monoclinic ordered Ta0.5Nb0.5O2 [C2/m] by r2SCAN meta-GGA → bulk modulus 188 GPa